Simulation summary

Crystal  Space group  Case  Functional  Remark  Result  measured
monoclinic BaCuTaS₄ (111)  No. 11  CuS-terminated, with S and S beneath, from the bulk band edges  r2SCAN+rVV10  -  surface ionization energy 5.5 eV  -
monoclinic Zn₂FeSbO₆  No. 11  -  r2SCAN+U shifted to the HSE06 gap  -  refractive index at 589 nm (at 26° from a) 2.16; refractive index at 589 nm (at 27° from c) 2.19; refractive index at 589 nm (along b) 2.20  -
tetragonal Y₂Rh₄SnGe₃  No. 115  -  r²SCAN  -  width of hyperbolic range 0.00 eV; mean interband ε2 from 800 to 2500 nm 36  -
Mn2Ni3Zn  P4/mmm  -  r²SCAN  -  formation energy -0.3 eV/atom  -
rhombohedral RaThAs₂  No. 166  -  r2SCAN+rVV10  -  mean Bader charge (Ra) 1.35 e; mean Bader charge (Th) 2.03 e; mean Bader charge (As) -1.69 e  -
orthorhombic MnAu₅  No. 59  in the ferromagnetic phase  GGA-PBEsol  -  reflectance at 589 nm 54.77 %; refractive index at 589 nm 2.958; extinction coefficient at 589 nm 3.240; extinction coefficient at 193 nm 1.491  -
cubic ScMgIrCu  No. 216  -  r²SCAN  -  states at the Fermi level 0.52 per eV per atom  -
orthorhombic CsScF₄  No. 40  -  r²SCAN  -  density 3.67 g/cm³; energy above competing phases 14 meV/atom; cohesive energy 5.26 eV/atom  -
orthorhombic Ba₂TeSe  No. 59  -  r2SCAN+rVV10 shifted to the HSE06 gap  -  calculated onset above band gap 0.31 eV; onset of direct absorption at 10 per μm 2.98 eV; direct absorption at 589 nm 0.00 per μm; efficiency of an ideal solar cell 0.5 μm thick by direct absorption 7.6 %  -
AgCrSnS4  Imma  -  r²SCAN  -  largest spin moment within a sphere 2.76 μB; best other order less best altermagnet -29 meV per magnetic atom  -
tetragonal Hf₂Al₃Ge₃  No. 115  -  r²SCAN  -  bulk modulus 113 GPa  -
monoclinic GeOSe  No. 14  mobile holes (h⁺)  HSE06+SOC  -  Seebeck coefficient at 600 K (doping 1e+18 per cm³) 726 μV/K; Seebeck coefficient at 600 K (doping 1e+19 per cm³) 528 μV/K; Seebeck coefficient at 600 K (doping 1e+20 per cm³) 331 μV/K; Seebeck coefficient at 600 K (doping 1e+21 per cm³) 142 μV/K  -
cubic Fe₈Ni₁₂Al₃B₆  No. 225  -  r²SCAN  -  density 7.37 g/cm³; energy above competing phases 134 meV/atom; cohesive energy 5.08 eV/atom; states at Fermi level 0.77 per eV per atom  -
tetragonal Hf₂MnIr₂NiAl₂  No. 115  -  GGA-PBEsol  -  volume 15 Å³/atom  -
film of tetragonal BiOCl (001) on rutile-type RuO₂ (110)  -  -  r2SCAN+rVV10  this method missed its lab check  static permittivity of the film along the normal 11.8  -
tetragonal CsAuCl₃ perovskite  No. 139  -  AM05  -  lattice constant a 7.513 Å; lattice constant c 11.160 Å  a = 7.51, c = 10.89 Å (K7_6)